Simulation summary

At the HSE06 hybrid DFT level, Ge substituting for Al in La2Ir4AlSn3 in P-4m2 (1 in 4) shows a density of states within about 0.4 eV of the Fermi level of 0.485 states/eV per atom.
At the r²SCAN+rVV10 with HSE06 band edges level, the tetragonal SnO2 (110)/cubic Si (110) interface shows a valence offset (film less substrate) of -2.92 eV and a conduction offset (film less substrate) of -1.18 eV.
According to r²SCAN+rVV10+SOC, Nb2Mo2Se5Te3 in P3m1 has a net moment of 0.1 μB/atom.
At the r2SCAN meta-GGA level, orthorhombic F4FrSc in Cmcm shows an electron density of states mass of 3.8 m_e, an effective density of conduction states at 300 K of 1.9e+20 per cm³, a distance to the next conduction band of 0.51 eV, a hole mass of 5.7 m_e, a hole density of states mass of 8.2 m_e and an effective density of valence states at 300 K of 5.9e+20 per cm³.
At the r2SCAN meta-GGA level, monoclinic Nb3Ta4W2 in C2/m shows an electrons per atom (filled shells, Ta 5d) of 4.0, a band centre from the Fermi level (filled shells, Ta 5d) of -1.77 eV, an electrons per atom (filled shells, Nb 4d) of 4.3, a band centre from the Fermi level (filled shells, Nb 4d) of -1.85 eV, an electrons per atom (filled shells, W 5d) of 4.9 and a band centre from the Fermi level (filled shells, W 5d) of -2.08 eV.
According to r²SCAN+U+rVV10 shifted to the HSE06 gap, BaMnCl4 in I41/amd has a refractive index at 589 nm (across c) of 1.66 and a refractive index at 589 nm (along c) of 1.69.
At the HSE06 hybrid DFT level, Zn on Si's site next to interstitial Si in diamond cubic Si in Fd-3m (remark: Zn_Si–Si_i(+2) has rearranged away from the named sites; shallow levels aren't counted) shows a highest stable charge of 2 e.
At the r2SCAN meta-GGA level, Cu2RuO5 in C2/m shows an energy above hull of 110 meV/atom, a cohesive energy of 4.28 eV/atom and a density of 4.85 g/cm³.
At the HSE06 hybrid DFT level, tetragonal O5Sc2Sr2 in P4/mmm shows an electronic permittivity of 3.69, a refractive index of 1.92, a birefringence of 0.034, a reflectance below the gap of 0.099 and an electronic polarisability of 14.7 Å³ per formula unit.
At the r²SCAN+rVV10 level, rhombohedral Ba2IrNi2 in R-3m shows an interband ε2 (0.5 eV) of 23, an interband ε2 (0.75 eV) of 29, an interband ε2 (1 eV) of 18, an interband ε2 (1.25 eV) of 22, an interband ε2 (1.5 eV) of 19 and an interband ε2 (2 eV) of 11.
At the r2SCAN meta-GGA level, orthorhombic BIr2Mg2 in Immm shows a unscreened plasma energy of free electrons of 5.21 eV, a least unscreened plasma energy over polarisations of 4.29 eV, a lowest plasmon of 18.82 eV, a sunlight absorbed by an opaque piece of 49 %, a daylight through a 10 nm film of 49 % and a width of hyperbolic range of 0.00 eV.
According to r²SCAN+rVV10, HgReCl6 in P-31c has a computed band gap of 1.4 eV.
According to r2SCAN meta-GGA, orthorhombic CuFe5Pd6 in Immm has an energy of formation of -0.1 eV/atom.
At the r²SCAN+rVV10 level, C10H20N2O3 in P1 shows a nearest neighbours (H–N) of 1.02 Å, a nearest neighbours (C–H) of 1.09 Å and a nearest neighbours (C–O) of 1.23 Å.
According to r2SCAN meta-GGA, rhombohedral GaMn3Se8V in R3m has a density of 5.25 g/cm³.
According to r²SCAN+U, Mn2O(PO4) in P-1 has a distance to the next valence band of its spin of 0.00 eV.
At the r2SCAN meta-GGA level, tetragonal AgBa2Ge4Pd3 in P-4m2 shows a colour CIELAB (L*) of 83, a colour CIELAB (a*) of -5, a colour CIELAB (b*) of 21 and a colour CIELAB (C*) of 22.
According to HSE06 hybrid DFT, rhombohedral Li8PuS6 in R-3 has a computed least direct gap of 2.20 eV.
At the r2SCAN meta-GGA level, monoclinic Ac2CaO6Pb in P2_1/c shows an energy above hull of 0.0 meV/atom, a cohesive energy of 5.73 eV/atom, a density of 8.41 g/cm³ and a formation energy with spin-orbit coupling of -2.806 eV/atom.
According to r2SCAN meta-GGA, monoclinic FeNi in C2/m has a colour CIELAB (L*) of 82, a colour CIELAB (a*) of 1, a colour CIELAB (b*) of 3 and a colour CIELAB (C*) of 3.
According to r²SCAN+rVV10, monoclinic Cl5CsPu in C2/c has a volume of 32 Å³/atom.
According to r2SCAN meta-GGA, monoclinic Mn8ScTi3 in C2/m has a density of 5.81 g/cm³, a cohesive energy of 3.75 eV/atom and a states at Fermi level of 0.71 per eV per atom.
According to PET-MAD-S 1.6 (machine-learned potential), trigonal As2Li3Y in P-3m1 has a lowest optical phonon at the zone centre (negative if imaginary) of 128.1 cm⁻¹.
At the r2SCAN meta-GGA level, hexagonal O2SSc2 in P6_3/mmc shows a rms displacement along one axis at 0 K (Sc) of 0.041 Å, a rms displacement along one axis at 0 K (O) of 0.053 Å and a rms displacement along one axis at 0 K (S) of 0.046 Å.
According to r²SCAN+U+rVV10, monoclinic Cl2F2FeTl2 in C2/m has a hole mass (along b) of 9.2 m_e.
At the HSE06 hybrid DFT level, the (001) triclinic Bi2Br7Cs surface in P-1 (top layer Br, then Br and Bi, from the bulk band edges) shows a surface ionization energy of 7.2 eV.
According to HSE06 hybrid DFT, trigonal C3VZr2 in P-3m1 has a computed band gap of 0.0 eV.
At the r2SCAN meta-GGA level, tetragonal Hf2La3N6 in I4/mmm shows a computed band gap with spin-orbit coupling of 0.00 eV.
According to r2SCAN meta-GGA, tetragonal CrGaNbO6 in P4_2nm has an energy above hull of 70 meV/atom, a cohesive energy of 5.68 eV/atom and a density of 5.53 g/cm³.
At the r2SCAN meta-GGA level, DyZn2 in Imma shows a width of hyperbolic range of 0.00 eV and a mean interband ε2 from 800 to 2500 nm of 38.
At the r2SCAN meta-GGA level, tetragonal Ag2Pm3 in P4/mmm shows a density of 7.89 g/cm³, an energy above competing phases of 10 meV/atom and a states at Fermi level of 0.88 per eV per atom.
At the r2SCAN meta-GGA level, tetragonal Ru2V2Y in I4/mmm (remark: The state that began with all its spins parallel has lost its moments, and lies 3.1 meV per spin above this order in r2SCAN, which is far less than parallel spins do in the model. So its spins don't follow the model, and none of these values can be relied on) shows a mean spins with what they induce (V) of 0.41 μB.